Calculated properties

wurtz-stannite Li2CdGeO4
functional: derived from HSE06, and from the study of self-trapping (r2SCAN, with the carrier's self-interaction removed), with any spin-orbit correction
calculated band gap, with any spin-orbit shift, less the depth of the self-trapped hole's level: 2.07 eV

beta-V2O5 in P21/m
functional: derived from HSE06, and from the study of self-trapping (r2SCAN+rVV10, with the carrier's self-interaction removed), with any spin-orbit correction
calculated band gap, with any spin-orbit shift, less the depth of the self-trapped hole's level: 1.93 eV